Computed values

Formula  Space group  Functional  Remark  Result
SrCmI4  C2/c  r2SCAN+rVV10  -  unit-cell volume 892.8 Å³; number of atoms in the cell 24
Fe3WB4  Pc  DFT (PBEsol)  -  conventional cell volume (Z = 2) 136.8 Å³
Ce2GeAt2  P-3m1  r2SCAN+rVV10  -  conventional cell volume 189.1 Å³; number of formula units Z 1; volume per atom 37.81 Å³
Sr2CaMgF8  I4/mmm  DFT (PBE)  -  unit-cell volume 346.0 Å³; number of formula units Z 2
Ba2TiSTe2Se  Immm  DFT (PBEsol)  -  cell volume V 409.3 Å³; number of atoms in the cell 14
Li2MgSiSe3S  P1  r2SCAN meta-GGA  -  unit cell volume 182.9 Å³; number of formula units Z 1
SrTi2Sb2O  P4/mmm  r2SCAN meta-GGA  -  unit cell volume (Z = 1) 133.1 Å³; volume per atom 22.18 Å³
Ag2CuAl3  P4/mmm  SevenNet-l3i5 (machine-learned potential)  doubtful: it relaxed to a cell whose proportions differ from the given one's by over 8%  unit cell volume 94.49 Å³; number of formula units Z 1
PtNiSi  P4/nmm  DFT (PBEsol)  -  unit cell volume (Z = 2) 75.19 Å³
Ag2CdSnSe2S2  Pm  DFT (PBEsol)  -  unit cell volume 203.9 Å³; number of atoms in the cell 8; volume per atom 25.49 Å³
CdZn4Se5  R3m  DFT (PBEsol)  -  volume of the conventional unit cell (hexagonal axes) 705.0 Å³; number of formula units Z 3
K4AuBr2Cl  P2/m  DFT (PBEsol)  -  unit cell volume 274.1 Å³; number of atoms in the cell 8
AuCrTiMoO6  Pmn21  r2SCAN+U  -  volume of the unit cell 267.6 Å³; number of atoms in the cell 20; volume per atom 13.38 Å³
Pt3CoAl4  R3  r2SCAN meta-GGA  -  cell volume (hexagonal axes, 24 atoms) 334.1 Å³
SbAsSe3  C2  r2SCAN+rVV10  -  volume of the unit cell 554.8 Å³; number of atoms in the cell 20
InSbO4  I41md  r2SCAN meta-GGA  -  volume of the unit cell (Z = 4) 294.5 Å³
LaAl6  Pm-3m  r2SCAN meta-GGA  -  unit cell volume (Z = 1) 218.8 Å³
TiTaWRu3  P3m1  DFT (PBEsol)  -  volume of the conventional unit cell 88.76 Å³; number of atoms in the cell 6
BaSrInSbO6  F-43m  r2SCAN+rVV10  -  unit cell volume (Z = 4) 550.4 Å³
Y6As5  C2/m  r2SCAN meta-GGA  -  cell volume V (22 atoms) 578.6 Å³
Al5P3Sb2  R3m  MS0  -  volume of the conventional unit cell (hexagonal axes) 719.3 Å³; number of formula units Z 3
IrGe  P63/mmc  rev-vdW-DF2  -  volume of the unit cell 66.87 Å³; number of formula units Z 2
β-Zr  -  DFT (PBE)  -  unit cell volume (2 atoms) 45.76 Å³
La2PbSb4  P-4m2  r2SCAN+rVV10  -  unit cell volume 226.9 Å³; number of atoms in the cell 7; volume per atom 32.42 Å³